First-principles data

Crystal	Symmetry	Case	Functional	BSE refractive index at 589 nm
orthorhombic InO7SbY2	Ama2, no. 40	-	HSE06+BSE	2.030
NaCaIrH6	P4/nmm	+1.6% biaxial strain in the (001) plane	HSE06+BSE	2.120